DFT results

We ran r²SCAN on Ba<sub>8</sub>SrPt<sub>4</sub> (C2/m) and found that its worst-axis resistivity scaling figure of merit ρ<sub>0</sub> × λ is 79.0 ×10⁻¹⁶ Ω m².
We ran r²SCAN on Ba2MgZn3Ga4 (P-4m2) and found that its modulus of the magnesium nuclear quadrupole coupling e²Qq/h is 2.82 MHz and its Mg NQR frequency ν<sub>NQR</sub> (highest line) is 0.846 MHz.
When NaRb<sub>2</sub>TlF<sub>6</sub> (R-3) is calculated with HSE06+BSE, the lowest direct exciton binding energy is 2.272 eV, the lowest dipole-allowed exciton energy is 3.828 eV and the BSE refractive index at 589 nm is 1.578.
We ran r2SCAN with HSE06 band edges on Al<sub>As</sub> in alarsite (AlAsO<sub>4</sub>) (in the growth that favours it most) (remark: further charges may be stable) and found that its defect formation energy at mid-gap is 3.46 eV.
When LaIr<sub>4</sub>B<sub>4</sub> (P4<sub>2</sub>/n) is calculated with r²SCAN, the La 5d partial density of states at the Fermi level per eV per La atom is 0.27, the La 4f partial density of states at the Fermi level per eV per La atom is 0.041, the Ir 5d partial density of states at the Fermi level per eV per Ir atom is 0.34 and the B 2p partial density of states at the Fermi level per eV per B atom is 0.095.
We ran PBEsol on Hf<sub>2</sub>TiCoV<sub>4</sub>Ge<sub>4</sub> (Amm2) (at 10 GPa) (remark: without LO-TO splitting) and found that its highest-frequency Γ mode without LO–TO splitting is 370 cm-1.
When indium (101) deposited on Cu<sub>3</sub>Al (001) is calculated with r2SCAN+rVV10, the ideal work of separation (W<sub>sep</sub>) is 1.84 J/m^2, the shortest nearest-neighbour distance across the interface is 2.56 Å and the Φ(In) − Φ(Cu<sub>3</sub>Al) is -0.826 eV.
We ran r²SCAN on ScNi3Ga2 (P63/mmc) and found that its cell volume per atom is 13.4 A^3/atom.